First-principles data

* HfGa2-type TiAl2, at 300 K: DFT (r2SCAN) phonon frequency below which 50% of the heat is carried 168 cm-1, phonon frequency below which 90% of the heat is carried 278 cm-1
* RuBi4I2 [I4/m], at 300 K: r2SCAN+rVV10 phonon frequency below which 50% of the heat is carried 18 cm-1, phonon frequency below which 90% of the heat is carried 93 cm-1
* MgMnF6 [R-3], at 600 K: r2SCAN+U phonon frequency below which 50% of the heat is carried 75 cm-1, phonon frequency below which 90% of the heat is carried 328 cm-1
* L12 Ni3Sn [Pm-3m], at 300 K: DFT (r2SCAN) phonon frequency below which 50% of the heat is carried 116 cm-1, phonon frequency below which 90% of the heat is carried 192 cm-1
* Li4SrP2 [R-3m], at 300 K: DFT (r2SCAN) phonon frequency below which 50% of the heat is carried 60 cm-1, phonon frequency below which 90% of the heat is carried 211 cm-1
* Ba3Si2B6O16 [P-1], at 600 K: DFT (r2SCAN) phonon frequency below which 50% of the heat is carried 66 cm-1, phonon frequency below which 90% of the heat is carried 475 cm-1
* SrAu2O4 [I41/a], at 300 K: DFT (r2SCAN) phonon frequency below which 50% of the heat is carried 55 cm-1, phonon frequency below which 90% of the heat is carried 114 cm-1
* Cu2Al2Te3Se [C2], at 300 K: r2SCAN+rVV10 phonon frequency below which 50% of the heat is carried 34 cm-1, phonon frequency below which 90% of the heat is carried 74 cm-1
* Ba2(CO3)F2 [Pbcn], at 300 K: DFT (r2SCAN) phonon frequency below which 50% of the heat is carried 42 cm-1, phonon frequency below which 90% of the heat is carried 106 cm-1
* nickel chromate [Cmcm], at 600 K: r2SCAN+U phonon frequency below which 50% of the heat is carried 83 cm-1, phonon frequency below which 90% of the heat is carried 194 cm-1
* sodium cobalt phosphate [P21/c], at 300 K: r2SCAN+U phonon frequency below which 50% of the heat is carried 42 cm-1
* InGaAlSb3 [Imm2], at 300 K: r2SCAN+rVV10 phonon frequency below which 50% of the heat is carried 34 cm-1, phonon frequency below which 90% of the heat is carried 80 cm-1
* CuCr(PO4)2 [P21/m], at 300 K: r2SCAN+U phonon frequency below which 50% of the heat is carried 70 cm-1, phonon frequency below which 90% of the heat is carried 170 cm-1
* chalcopyrite MgSnAs2 [I-42d], at 300 K: r2SCAN+rVV10 phonon frequency below which 50% of the heat is carried 34 cm-1, phonon frequency below which 90% of the heat is carried 85 cm-1
* CaTe2O5 [P21/c], at 300 K: DFT (r2SCAN) phonon frequency below which 50% of the heat is carried 33 cm-1, phonon frequency below which 90% of the heat is carried 176 cm-1
* SrFeP2O7 [P21/c], at 600 K: r2SCAN+U phonon frequency below which 50% of the heat is carried 54 cm-1, phonon frequency below which 90% of the heat is carried 169 cm-1
* MAX-phase V2GaC, at 300 K: DFT (r2SCAN) phonon frequency below which 50% of the heat is carried 136 cm-1, phonon frequency below which 90% of the heat is carried 266 cm-1
* Al2SiO4F2 [Pnma], at 300 K: DFT (r2SCAN) phonon frequency below which 50% of the heat is carried 110 cm-1, phonon frequency below which 90% of the heat is carried 277 cm-1
* Rb2BiMoO4(PO4) [Ibca], at 300 K: DFT (r2SCAN) phonon frequency below which 50% of the heat is carried 62 cm-1
* Tl2CdGeTe4 [I-42m], at 300 K: r2SCAN+rVV10 phonon frequency below which 50% of the heat is carried 29 cm-1, phonon frequency below which 90% of the heat is carried 83 cm-1
* Y2TeO6 [P21/c], at 300 K: DFT (r2SCAN) phonon frequency below which 50% of the heat is carried 55 cm-1, phonon frequency below which 90% of the heat is carried 180 cm-1
* Ca10(PO4)6Se [P-3], at 300 K: DFT (r2SCAN) phonon frequency below which 50% of the heat is carried 69 cm-1, phonon frequency below which 90% of the heat is carried 235 cm-1
* CuCo3(PO4)4 [Pm], at 600 K: r2SCAN+U phonon frequency below which 50% of the heat is carried 68 cm-1, phonon frequency below which 90% of the heat is carried 220 cm-1
* SrGaAlSe4 [P4/nbm], at 600 K: r2SCAN+rVV10 phonon frequency below which 50% of the heat is carried 43 cm-1, phonon frequency below which 90% of the heat is carried 130 cm-1